Calculated properties

| Formula | Symmetry | System | Theory | Remark | Result |
|---|---|---|---|---|---|
| chalcopyrite In0.5Ga0.5P | - | point defect O_P | r2SCAN with HSE06 band edges | further charges may be stable | zero phonon line (hole capture at charge -1) 1.12 eV; relaxation energy (hole capture at charge -1) 0.34 eV; mean phonon energy (hole capture at charge -1) 22 meV; lower bound on the Huang Rhys factor (hole capture at charge -1) 15.1; classical barrier to nonradiative capture (hole capture at charge -1) 0.46 eV; emission peak if radiative (hole capture at charge -1) 0.79 eV |
| Ca2HgPb | No. 225 | - | LDA | without LO-TO splitting | highest zone-center phonon frequency 185 cm-1 |
| Ti3Nb2B6 | No. 65 | - | r²SCAN | - | shear modulus 212 GPa; Young's modulus 495 GPa; Poisson ratio 0.17; density 5.76 g/cm³; hydrostatic bulk modulus 248 GPa; universal anisotropy index 0.11 |
| Gd3ONS2 | No. 12 | - | r²SCAN | - | net magnetic moment 0.0 μB/atom |